{"formula": "Tl2OsBr2Cl4", "sg": "C2/m", "case": "189Os Mössbauer spectrum", "xc": "r²SCAN+rVV10", "isomer shift against a source of ¹⁸⁹Ir (Os) [mm/s]": 0.95}